First-principles data

A neutral vacant O site (Va_O) in BFe2O12P3 [P63/m] (12i, frac. coords. 0.16 0.73 0.58, μ_O at the O-rich limit) was studied in r2SCAN+U, where its formation enthalpy equals 4.61 eV.
Within r2SCAN+D3(BJ), a neutral Li antisite on the Ru site (Li_Ru) in LiO6RuSc2 [P21/c] (40-atom supercell, referenced to the pure elements) (remark: not the ground state) is found to have a formation enthalpy of 4.12 eV.
Within PET-MAD-S 1.6 (machine-learned potential), a neutral Ti-on-Al antisite in gamma-TiAl [P4/mmm] (32-atom cell, Al-rich) is found to have a formation enthalpy of 2.26 eV.
A neutral vacant Zr site (Va_Zr) in CoZr3 [Cmcm] (at (0, 0.37, 0.06), Wyckoff 8f, μ_Zr at the Zr-rich limit) was studied in r2SCAN, where its formation enthalpy equals 2.98 eV.
Within r2SCAN+rVV10, a neutral vacant Te site (Va_Te) in Sb8Te9 [R-3m] (Te-rich chemical potential, lattice site 6c, frac. coords. [0, 0, 0.06]) is found to have a formation enthalpy of 1.58 eV.
Within r2SCAN, a neutral vacant Ba site (Va_Ba) in BaNd2O4 [Pnma] (Ba-rich limit) is found to have a formation enthalpy of 7.83 eV.
A neutral vacant Fe site (Va_Fe) in D03 triiron aluminide (Fe-rich chemical potential, lattice site 8c, frac. coords. [0.25, 0.25, 0.25]) was studied in r2SCAN, where its formation enthalpy equals 0.46 eV.
A neutral vacant Zr site (Va_Zr) in FeB-type zirconium monosilicide (Zr-rich limit) was studied in r2SCAN, where its formation enthalpy equals 4.04 eV.
Within r2SCAN, a neutral vacant Rh site (Va_Rh) in BaRh2Si2 [P21/c] (4e site (0.14, 0.67, 0.67), under Rh-rich conditions) is found to have a formation enthalpy of 2.75 eV.
Within r2SCAN, a neutral vacant O site (Va_O) in CaNb4O8 [Cm] (O-rich limit) is found to have a formation enthalpy of 5.58 eV.
Within WC, a neutral Hf antisite on the Ti site (Hf_Ti) in ordered Hf0.5Ti0.5N [P63/mmc] (32-atom supercell, referenced to the pure elements) (remark: doubtful: it includes the strain energy of another functional's geometry) is found to have a formation enthalpy of -0.15 eV.
Within HSE06, a neutral vacant Pb site (Va_Pb) (next to 2 S and 4 Te) in Pb6STe5 [P-1] (24-atom supercell, referenced to the pure elements) (remark: doubtful: it includes the strain energy of another functional's geometry) is found to have a formation enthalpy of 2.32 eV.
A neutral vacant Al site (Va_Al) in Al4CuMg [Cmcm] (Al-rich chemical potential, lattice site 4c, frac. coords. [0, 0.57, 0.25]) was studied in r2SCAN, where its formation enthalpy equals 0.74 eV.
Within PET-OMAD-S (machine-learned potential), a neutral La interstitial (La_i) in BLa2Pd4Pt2 [I4/mmm] (36-atom supercell, referenced to the pure elements) is found to have a formation enthalpy of 1.06 eV.
A neutral vacant Y site (Va_Y) in GdFeO3-type O3TiY (Y-rich limit) was studied in r2SCAN+U, where its formation enthalpy equals 4.21 eV.
Within optB88-vdW, a neutral vacant Se site (Va_Se) (site 3 of 6) in Cd3MgSe6Zn2 [P3m1] (48-atom supercell, referenced to the pure elements) (remark: doubtful: it includes the strain energy of another functional's geometry) is found to have a formation enthalpy of 2.17 eV.